Simulation summary

Tb3Mg11Ru2 in P-3m1 by r²SCAN => ρ 4.24 g/cc, E_hull (compound itself excluded from the hull) 161 meV atom⁻¹, D(EF) 0.53 per eV per atom
Ta₄Ag₂O₁₁ in R32 by r²SCAN => ρ 8.89 g/cc, cohesive energy per atom 6.61 eV per atom
CoZr₄P in P4/mcc by r²SCAN => ρ 6.78 g/cc, E_hull (compound itself excluded from the hull) 117 meV atom⁻¹, cohesive energy per atom 5.76 eV per atom, D(EF) 0.88 per eV per atom
RbOH·H₂O in Cmc2₁ by r²SCAN => ρ 2.91 g/cc, cohesive energy per atom 3.53 eV per atom
Be₂Pt₆GdCs in P6/mmm by r²SCAN => ρ 11.16 g/cc, cohesive energy per atom 5.33 eV per atom, D(EF) 0.30 per eV per atom
fluorite-type CoSi₂ in Fm3̄m, [110] axis strained uniaxially by +1% by GGA-PBEsol => ρ 5.080 g/cc, mean NN distance 2.300 Å, shortest Si–neighbor distance in the first coordination shell 2.300 Å, maximum distance from Si to its first-shell neighbors 2.307 Å, average strain perpendicular to the loading direction -0.295 % [measured: unstrained CoSi2 (cubic, Fm-3m): density = 4.95 g/cm³]
LiMn₃O₅B in Ama2 by r²SCAN+U => ρ 3.61 g/cc, E_hull (compound itself excluded from the hull) 65 meV atom⁻¹
GaCoMn₄ in Pmn2₁ by r²SCAN => ρ 7.11 g/cc, cohesive energy per atom 3.58 eV per atom, D(EF) 0.45 per eV per atom
Au₃Pt₂La in P6/mmm, spin polarisation off by r²SCAN => ρ 15.51 g/cc, cohesive energy per atom 4.89 eV per atom, D(EF) 0.217 per eV per atom
Cu₄NiCa in P6̄m2 by r²SCAN => ρ 6.81 g/cc, E_hull (compound itself excluded from the hull) -7 meV atom⁻¹, cohesive energy per atom 3.83 eV per atom, D(EF) 0.34 per eV per atom
TaCoTe₂ in P2₁/c by r²SCAN => ρ 8.55 g/cc, cohesive energy per atom 4.61 eV per atom, D(EF) 0.18 per eV per atom
TlCs₂As₅S₉ in P1 by r²SCAN => ρ 3.55 g/cc, E_hull (compound itself excluded from the hull) 66 meV atom⁻¹, cohesive energy per atom 3.06 eV per atom